Calculated properties

CoSc₆Se₅ [C2/m]
functional: DFT-r2SCAN
Co–Sc nearest-neighbor distance: 2.43 angstrom
Sc–Se nearest-neighbor distance: 2.75 angstrom

TaFeCoPt [Pmmm]
functional: DFT-r2SCAN
Fe–Pt nearest-neighbor distance: 2.64 angstrom
Ta–Co nearest-neighbor distance: 2.64 angstrom

ZrMoAl [Imma]
functional: DFT-r2SCAN
Mo–Mo nearest-neighbor distance: 2.63 angstrom
Mo–Al nearest-neighbor distance: 2.67 angstrom
Zr–Al nearest-neighbor distance: 3.09 angstrom

CuAuZnAl [F-43m]
functional: DFT-r2SCAN
Au–Zn nearest-neighbor distance: 2.65 angstrom
Cu–Al nearest-neighbor distance: 2.65 angstrom
Cu–Zn nearest-neighbor distance: 2.65 angstrom

CaMn8O16 [Pc]
functional: r2SCAN+U
Mn–O nearest-neighbor distance: 1.80 angstrom
Ca–O nearest-neighbor distance: 2.40 angstrom

K₃Tl₂Br₅ [C2/m]
functional: r2SCAN+rVV10
K–Br nearest-neighbor distance: 3.06 angstrom
Tl–Br nearest-neighbor distance: 3.35 angstrom

BaPmAgTe₃ [Cmcm]
functional: r2SCAN+rVV10
Ag–Te nearest-neighbor distance: 2.80 angstrom
Pm–Te nearest-neighbor distance: 3.14 angstrom
Ba–Te nearest-neighbor distance: 3.45 angstrom

C₁₆H₁₂Cl₂CuN₂O₆ [P-1]
functional: r2SCAN+rVV10
H–O nearest-neighbor distance: 0.98 angstrom
H–C nearest-neighbor distance: 1.08 angstrom
C–O nearest-neighbor distance: 1.30 angstrom
N–C nearest-neighbor distance: 1.30 angstrom
C–C nearest-neighbor distance: 1.37 angstrom
O–Cl nearest-neighbor distance: 1.44 angstrom

BaZn(BO₃)F [P-6]
functional: DFT-r2SCAN
B–O nearest-neighbor distance: 1.38 angstrom
Zn–O nearest-neighbor distance: 1.95 angstrom
Zn–F nearest-neighbor distance: 2.15 angstrom
Ba–O nearest-neighbor distance: 2.79 angstrom

SmNiGa₄ [Cmcm]
functional: DFT-r2SCAN
Ni–Ga nearest-neighbor distance: 2.31 angstrom
Ga–Ga nearest-neighbor distance: 2.58 angstrom
Sm–Ga nearest-neighbor distance: 2.92 angstrom

W₂AlB₂ [P4/mbm]
functional: DFT-r2SCAN
B–B nearest-neighbor distance: 1.88 angstrom
W–B nearest-neighbor distance: 2.34 angstrom
Al–B nearest-neighbor distance: 2.36 angstrom

BaMg₅Si₃ [Cmcm]
functional: DFT-r2SCAN
Mg–Si nearest-neighbor distance: 2.66 angstrom
Ba–Si nearest-neighbor distance: 3.48 angstrom

Sr2IrGa3 [P63/mmc]
functional: DFT-r2SCAN
Ga–Ga nearest-neighbor distance: 2.67 angstrom
Ir–Ga nearest-neighbor distance: 2.68 angstrom
Sr–Ga nearest-neighbor distance: 3.18 angstrom

C₁₅H₁₃F [Cc]
functional: r2SCAN+rVV10
C–H nearest-neighbor distance: 1.08 angstrom
C–C nearest-neighbor distance: 1.35 angstrom
C–F nearest-neighbor distance: 1.36 angstrom

CaLa5 [P-62m]
functional: DFT-r2SCAN
La–La nearest-neighbor distance: 3.73 angstrom
Ca–La nearest-neighbor distance: 3.80 angstrom

BaAsF [C2/m]
functional: r2SCAN+rVV10
As–As nearest-neighbor distance: 2.47 angstrom
Ba–F nearest-neighbor distance: 2.61 angstrom

ScAm2NbO7 [Imma]
functional: DFT-r2SCAN
Nb–O nearest-neighbor distance: 1.98 angstrom
Sc–O nearest-neighbor distance: 2.11 angstrom
Am–O nearest-neighbor distance: 2.24 angstrom

SrZnAs₂O₇ [P2₁/c]
functional: DFT-r2SCAN
As–O nearest-neighbor distance: 1.66 angstrom
Zn–O nearest-neighbor distance: 1.97 angstrom
Sr–O nearest-neighbor distance: 2.53 angstrom

Co₄ZnGa₃ [P4/mmm]
functional: DFT-r2SCAN
Co–Ga nearest-neighbor distance: 2.44 angstrom
Co–Zn nearest-neighbor distance: 2.50 angstrom

Rh₃Pt₇ [C2/m]
functional: DFT-r2SCAN
Rh–Pt nearest-neighbor distance: 2.72 angstrom
Pt–Pt nearest-neighbor distance: 2.75 angstrom

CoNi₄Zn₃ [P4/mmm]
functional: DFT-r2SCAN
Co–Ni nearest-neighbor distance: 2.44 angstrom
Ni–Zn nearest-neighbor distance: 2.49 angstrom

C12H12EuNaO12 [C2221]
functional: r2SCAN+rVV10
H–O nearest-neighbor distance: 0.97 angstrom
H–C nearest-neighbor distance: 1.08 angstrom
C–O nearest-neighbor distance: 1.25 angstrom
C–C nearest-neighbor distance: 1.38 angstrom
Na–O nearest-neighbor distance: 2.32 angstrom
Eu–O nearest-neighbor distance: 2.33 angstrom

Zr₃NiP₂ [Pnma]
functional: DFT-r2SCAN
Ni–P nearest-neighbor distance: 2.22 angstrom
Zr–Ni nearest-neighbor distance: 2.67 angstrom
Zr–P nearest-neighbor distance: 2.69 angstrom

Y₂In₂Al [P4/mbm]
functional: DFT-r2SCAN
In–Al nearest-neighbor distance: 2.84 angstrom
Y–In nearest-neighbor distance: 3.09 angstrom

CsTl₂VSe₄ [I-42m]
functional: r2SCAN+rVV10
V–Se nearest-neighbor distance: 2.28 angstrom
Tl–Se nearest-neighbor distance: 3.13 angstrom
Cs–Se nearest-neighbor distance: 3.53 angstrom

K₁₀SrSi₁₂ [I-43m]
functional: DFT-r2SCAN
Si–Si nearest-neighbor distance: 2.51 angstrom
Sr–Si nearest-neighbor distance: 2.99 angstrom
K–Si nearest-neighbor distance: 3.40 angstrom

Ni2MnIn [I4/mmm]
functional: DFT-r2SCAN
Ni–In nearest-neighbor distance: 2.62 angstrom
Ni–Mn nearest-neighbor distance: 2.62 angstrom

D022 TaAl₃
functional: DFT-r2SCAN
Al–Al nearest-neighbor distance: 2.71 angstrom
Ta–Al nearest-neighbor distance: 2.71 angstrom

NaCeS2 [R-3m]
functional: DFT-r2SCAN
Ce–S nearest-neighbor distance: 2.87 angstrom
Na–S nearest-neighbor distance: 2.98 angstrom

Sr₃CrN₄ [Pnma]
functional: DFT-r2SCAN
Cr–N nearest-neighbor distance: 1.73 angstrom
Sr–N nearest-neighbor distance: 2.52 angstrom

PbV₄Se₈ [C2/m]
functional: DFT-r2SCAN
V–Se nearest-neighbor distance: 2.46 angstrom
Pb–Se nearest-neighbor distance: 3.02 angstrom

Ca₂Pd₃AuIn₂ [P3m1]
functional: DFT-r2SCAN
Pd–In nearest-neighbor distance: 2.74 angstrom
Au–In nearest-neighbor distance: 2.84 angstrom
Ca–Pd nearest-neighbor distance: 2.96 angstrom